| Crystal | Symmetry | Theory | Remark | Result |
|---|---|---|---|---|
| La₄IrPt₃ | Pmm2 | DFT (r2SCAN) | - | volume of the conventional unit cell (8 atoms) 199.4 Å³ |
| In₂B₂NAs₃ | Amm2 | DFT (r2SCAN) | - | volume of the conventional unit cell (16 atoms) 288.3 Å³; volume per atom 18.02 Å³ |
| VNb | Fd-3m | hybrid DFT (HSE06) | doubtful: a missing or small moment may come from starting with too little spin, or none | volume of the conventional unit cell 247.8 Å³; number of atoms in the cell 16 |
| ZrV₂S₄Se₂ | P-3m1 | rVV10 | - | volume of the conventional unit cell 187.2 Å³; number of atoms in the cell 9 |
| wurtzite GaAs | - | MACE-MPA-0 (machine-learned potential) | - | volume of the conventional unit cell (4 atoms) 94.81 Å³; volume per atom 23.70 Å³ |
| CaAl2P2Te | R3m | DFT (r2SCAN) | - | volume of the conventional unit cell (hexagonal axes, Z = 3) 429.3 Å³ |
| orthorhombic tridymite (SiO₂) | C222₁ | DFT (PBE) | - | volume of the conventional unit cell (24 atoms) 377.1 Å³ |
| CoPdGe₂ | P2₁ | DFT (PBEsol) | - | volume of the conventional unit cell (8 atoms) 110.3 Å³; volume per atom 13.78 Å³ |
| Ta₅Pt₃Si₈ | Pm | rev-vdW-DF2 | - | volume of the conventional unit cell 244.7 Å³; number of formula units Z 1; volume per atom 15.29 Å³ |
| MgZnO2 | Fd-3m | DFT (LDA) | - | volume of the conventional unit cell 589.9 Å³; number of formula units Z 16 |
| ZrCr2Al4 | I4/mmm | DFT (r2SCAN) | - | volume of the conventional unit cell 208.3 Å³; number of atoms in the cell 14; volume per atom 14.88 Å³ |
| ScBiAl₂O₆ | P-3m1 | MACE-MPA-0 (machine-learned potential) | - | volume of the conventional unit cell 117.8 Å³; number of formula units Z 1 |
| CaPdBi₂ | P4/nmm | DFT (r2SCAN) | - | volume of the conventional unit cell 210.2 Å³; number of atoms in the cell 8 |
| BaCaPb | Pnma | DFT (PBE) | - | volume of the conventional unit cell 475.3 Å³; number of formula units Z 4 |
| pyrochlore La₂Hf₂O₇ | Fd-3m | r²SCAN0 | - | volume of the conventional unit cell (Z = 8) 1238 Å³ |
| Na₂AsH | I4mm | DFT (r2SCAN) | - | volume of the conventional unit cell 172.3 Å³; number of atoms in the cell 8 |
| V₅Pd₇ | C2/m | PET-OMat-S (machine-learned potential) | - | volume of the conventional unit cell 344.8 Å³; number of formula units Z 2 |
| PbSiC | P-3m1 | DFT (r2SCAN) | - | volume of the conventional unit cell 129.2 Å³; number of atoms in the cell 6 |
| PbSnSeTe | P2₁/m | PET-MAD-S 1.6 (machine-learned potential) | - | volume of the conventional unit cell (8 atoms) 251.7 Å³; volume per atom 31.46 Å³ |
| ordered PbSe₀.₅S₀.₅ | P4/mmm | DFT (LDA) | - | volume of the conventional unit cell (4 atoms) 103.3 Å³ |
| La2Cu2GeSn | P-6m2 | DFT (LDA) | - | volume of the conventional unit cell (6 atoms) 132.2 Å³ |
| B2 PtTi | Pm-3m | EAM (force field) | - | volume of the conventional unit cell 33.33 Å³; number of formula units Z 1 |
| Rb₂U₂VSe₆ | C2/m | r²SCAN+rVV10 | - | volume of the conventional unit cell (22 atoms) 682.7 Å³; volume per atom 31.03 Å³ |
| MgZrIrIn | F-43m | optB88-vdW | - | volume of the conventional unit cell 291.7 Å³; number of formula units Z 4 |
| Pb₃ZnSTe₃ | Amm2 | PET-OMAD-S (machine-learned potential) | - | volume of the conventional unit cell 495.4 Å³; number of formula units Z 2 |
| hexagonal YPdAl | P-62m | DFT (LDA) | doubtful: it relaxed to a cell whose proportions differ from the given one's by over 8% | volume of the conventional unit cell 169.4 Å³; number of atoms in the cell 9 |
| EuPd₂Pt₂Ag | Imm2 | HSEsol | - | volume of the conventional unit cell (12 atoms) 212.3 Å³ |
| TbGa₂ | P6/mmm | DFT (r2SCAN) | - | volume of the conventional unit cell 62.49 Å³; number of atoms in the cell 3; volume per atom 20.83 Å³ |
| CaSnS₃ | P2₁/c | r²SCAN+rVV10 | - | volume of the conventional unit cell (Z = 4) 518.8 Å³ |
| SrPt₂SiGe | I4mm | hybrid DFT (HSE06) | - | volume of the conventional unit cell (10 atoms) 192.4 Å³ |
| CrTiS₄ | Cmmm | DFT (PBE) | - | volume of the conventional unit cell (12 atoms) 223.4 Å³; volume per atom 18.62 Å³ |
| Nb₁₀PbSi | C2/m | HSE12s | - | volume of the conventional unit cell 429.2 Å³; number of atoms in the cell 24 |